DFT results

According to r2SCAN, NaTl₂GaF₆ (Fm3̄m) has a cell volume V (Z = 4) of 593.6 Å³.